1. Zn₃SSe₂ (I4̄m2, tetragonal): Stillinger-Weber (force field) volume of the unit cell 262.7 Å³, number of formula units Z 2
2. LiCuTe (F4̄3m, cubic): HSEsol unit cell volume 221.9 Å³, number of formula units Z 4
3. AlGa₃B₄N₄Sb₄ (P6̄m2, hexagonal): PBE+D3(BJ) volume of the unit cell 271.2 Å³, number of atoms in the cell 16
4. In₃GaB₂As₆ (P3m1, trigonal): r2SCAN-L volume of the unit cell 272.1 Å³, number of formula units Z 1
5. Be₄GeTe₅ (P3m1, trigonal): HSEsol unit cell volume (10 atoms) 229.9 Å³, volume per atom 22.99 Å³
6. VFePt₆ (P4/mmm, tetragonal): DFT (r2SCAN) volume of the unit cell (Z = 1) 117.8 Å³
7. A15 V₃Si (Pm3̄n, cubic): BLYP cell volume (Z = 2) 107.8 Å³
8. Cu₈GaGe₂ (Immm, orthorhombic): hybrid DFT (HSE06) unit cell volume (Z = 2) 291.3 Å³, volume per atom 13.24 Å³
9. tetragonal FeSe: revTPSS unit cell volume (Z = 2) 77.24 Å³, volume per atom 19.31 Å³
10. Y3InO6 (Ia-3): DFT (r2SCAN) volume of the conventional unit cell 1160 Å³, number of atoms in the cell 80
11. InGeS (P4/nmm, tetragonal): MACE-MPA-0 (machine-learned potential) volume of the unit cell 126.7 Å³, number of atoms in the cell 6
12. LiLuZn (P6̄2m, hexagonal): DFT (r2SCAN) cell volume V (9 atoms) 179.4 Å³